Calculated properties

r2SCAN+rVV10 run on hexagonal ordered Cs0.5Rb0.5GdS2 [P-6m2] finished: principal EFG component Vzz at the Cs site = -17.7 ×10²¹ V/m², electric field gradient asymmetry η at the cesium nucleus = 0.00, abs(CQ) for Cs = 1.47 MHz, highest zero-field quadrupole resonance frequency of the Cs nuclei = 0.314 MHz, principal EFG component Vzz at the Rb site = -6.83 ×10²¹ V/m², electric field gradient asymmetry η at the rubidium nucleus = 0.00
r²SCAN run on tetragonal YFeCoGe2 [I-4m2] finished: principal EFG component Vzz at the Y site = -1.48 ×10²¹ V/m², electric field gradient asymmetry η at the yttrium nucleus = 0.00, principal EFG component Vzz at the Fe site = -2.60 ×10²¹ V/m², electric field gradient asymmetry η at the iron nucleus = 0.00, principal EFG component Vzz at the Co site = 2.78 ×10²¹ V/m², electric field gradient asymmetry η at the cobalt nucleus = 0.00
r2SCAN+rVV10 run on Rb4HgBi2 [R-3m] finished: principal EFG component Vzz at the Bi site = 57.4 ×10²¹ V/m², electric field gradient asymmetry η at the bismuth nucleus = 0.00, abs(CQ) for Bi = 585 MHz, highest zero-field quadrupole resonance frequency of the Bi nuclei = 97.5 MHz
r²SCAN run on hexagonal Sc6PtSb2 [P-62m] finished: principal EFG component Vzz at the Sb site = -0.48 ×10²¹ V/m², electric field gradient asymmetry η at the antimony nucleus = 0.00